Calculated properties

formula	symmetry	functional	cell volume V (hexagonal axes, 57 atoms) [Å³]
rhombohedral Y$_{6}$TaO$_{12}$	R-3, No. 148	r²SCAN	771.2